First-principles data

Compound, Symmetry, Functional, Fermi-surface rms of the electron group velocity [×10⁶ m/s], ω_log [meV], Coupling-weighted RMS phonon energy [meV], Eliashberg function moment 2∫ω α²F(ω) dω [meV²], Phonon energy at which the cumulative electron-phonon coupling λ(ω) reaches half its total [meV], High-energy cut-off of the phonon spectrum [meV]
FeB-type YNi, Pnma, r²SCAN, 0.38, 12, 14, 78, 13, 24
PtSb₂Zr₆, "P-62m, No. 189", r²SCAN, 0.36, 14, 16, 110, 15, 28
Pt₂Ta, "Cmcm, No. 63", PBEsol+SOC, 0.50, 9.5, 12, 56, 11, 24
HoZn₂, "Imma, No. 74", r²SCAN, 0.52, 11, 13, 77, 11, 26
Sc4Se3S2, C2/m, r²SCAN, 0.45, 19, 22, 190, 19, 42
NiTi₄Zn, "P4/mmm, No. 123", r²SCAN, 0.31, 16, 20, 190, 15, 40